We ran DFT-r2SCAN on cubic WZr3N4 (Pm-3m) and found that its N(E) within ~0.2 eV of EF is 0.468 states/eV per atom. We ran DFT-PBEsol on cubic Laves phase W2Zr and found that its N(E) within ~0.2 eV of EF is 0.465 states/eV per atom, its direction-averaged Drude plasma frequency is 4.677 eV and its ρ0λ averaged over transport directions is 14.50 10⁻¹⁶ Ω m². When WGeC2 (P3m1) (on the lattice of WSiC2) is calculated with DFT-r2SCAN, the N(E) within ~0.2 eV of EF is 0.216 states/eV per atom, the average vF is 5.673 10⁵ m/s, the direction-averaged Drude plasma frequency is 4.128 eV, the basal-plane Drude plasma energy ħω_p is 4.011 eV, the bare c-axis plasma frequency ωp,c is 4.354 eV and the ρ0λ averaged over transport directions is 17.91 10⁻¹⁶ Ω m². We ran DFT-PBE on Au2CuInSn (P3m1) (-3% biaxial strain in the (11-20) plane) and found that its N(E) within ~0.2 eV of EF is 0.319 states/eV per atom, its energy difference ΔE with respect to the unstrained lattice is 6.638 meV atom⁻¹ and its mean in-plane normal stress in the tension-positive convention is -2.158 GPa. When monoclinic ScBP2 (C2/m) is calculated with DFT-PBE, the N(E) within ~0.2 eV of EF is 0.281 states/eV per atom. When WC-type vanadium carbide (11-20) (8.4-Å-thick slab) is calculated with DFT-r2SCAN, the N(E) within ~0.2 eV of EF is 0.626 states/eV per atom, the spin polarisation in the vicinity of the Fermi level is -15.40 % and the maximum site-projected spin moment is 0.805 Bohr magnetons. When tetragonal Co2LaB2 (I4/mmm) is calculated with DFT-PBEsol, the N(E) within ~0.2 eV of EF is 0.428 states/eV per atom, the direction-averaged Drude plasma frequency is 3.918 eV, the basal-plane Drude plasma energy ħω_p is 3.603 eV, the bare c-axis plasma frequency ωp,c is 4.483 eV, the ρ0λ averaged over transport directions is 13.63 10⁻¹⁶ Ω m² and the ab-plane ρ × λ is 15.79 10⁻¹⁶ Ω m². We ran DFT-r2SCAN on cubic AlAg2Ni (F-43m) and found that its N(E) within ~0.2 eV of EF is 0.398 states/eV per atom, its average vF is 8.895 10⁵ m/s, its Hill shear modulus is 13.94 GPa, its polycrystalline Young's modulus (Hill) is 40.44 GPa, its c11 is 135.9 GPa and its c12 is 135.1 GPa.